[HSE] amorphous TeO2, interstitial O (remark: this method failed its lab check; a learned potential made the glass; the carrier often lies away from the defect): site-to-site spread (1σ) of the (+1/0) transition level above the valence band maximum = 0.20 eV
[HSE] O0.6667Hf0.1667Si0.1667 glass, vanadium replacing Hf (remark: this method failed its lab check; a learned potential made the glass): site-to-site spread (1σ) of the (+1/0) transition level above the valence band maximum = 0.43 eV, site-to-site spread (1σ) of the (0/-1) transition level above the valence band maximum = 0.50 eV, site-to-site spread (1σ) of the (-1/-2) transition level above the valence band maximum = 0.58 eV
[HSE] O0.6364La0.1818Si0.1818 glass, H replacing O (H(O)) (remark: this method failed its lab check; a learned potential made the glass): site-to-site spread (1σ) of the (+1/0) transition level above the valence band maximum = 0.37 eV, site-to-site spread (1σ) of the (0/-1) transition level above the valence band maximum = 0.47 eV, site-to-site spread (1σ) of the (+1/-1) transition level above the valence band maximum = 0.40 eV
[HSE] O0.6La0.2Al0.2 glass, interstitial C (C(i)) (remark: this method failed its lab check; a learned potential made the glass; often metastable): site-to-site spread (1σ) of the (+1/0) transition level above the valence band maximum = 0.32 eV
[HSE] Si0.4N0.4O0.2 glass, Cl replacing O (Cl(O)) (remark: this method failed its lab check in oxides; a learned potential made the glass): site-to-site spread (1σ) of the (+1/0) transition level above the valence band maximum = 0.55 eV, site-to-site spread (1σ) of the (0/-1) transition level above the valence band maximum = 0.51 eV, site-to-site spread (1σ) of the (+1/-1) transition level above the valence band maximum = 0.50 eV
[HSE] amorphous InGaZnO4, C on O's site (remark: this method failed its lab check; a learned potential made the glass; often metastable): site-to-site spread (1σ) of the (+2/+1) transition level above the valence band maximum = 0.49 eV, site-to-site spread (1σ) of the (+1/0) transition level above the valence band maximum = 0.27 eV, site-to-site spread (1σ) of the (0/-1) transition level above the valence band maximum = 0.59 eV, site-to-site spread (1σ) of the (-1/-2) transition level above the valence band maximum = 0.37 eV, site-to-site spread (1σ) of the (+1/-1) transition level above the valence band maximum = 0.31 eV, site-to-site spread (1σ) of the (0/-2) transition level above the valence band maximum = 0.41 eV